Calculated properties

hcp magnesium, at 4 GPa by DFT-r2SCAN => room-temperature resistivity 3.6 μΩ cm; vs experiment: Mg (hcp, P63/mmc) at ambient pressure: resistivity = 4.45 μΩ cm (polycrystal, 293 K)
ordered PdGe0.5Si0.5 [Pmc21] by PBE+rVV10L => calculated E_gap 0.00 eV